DFT results

Crystal & Symmetry & Theory & Imaginary part of the interband dielectric function at 0.5 eV & Imaginary part of the interband dielectric function at 0.75 eV & Imaginary part of the interband dielectric function at 1 eV & Imaginary part of the interband dielectric function at 1.25 eV & Imaginary part of the interband dielectric function at 1.5 eV & Imaginary part of the interband dielectric function at 2 eV \\
\hline
InMgPt$_{2}$ & #25 & r²SCAN & 20 & 25 & 27 & 19 & 13 & 13 \\